La3In2Sn in P-3m1; r²SCAN; calculated electronic band gap E_g with SOC included: 0.00 eV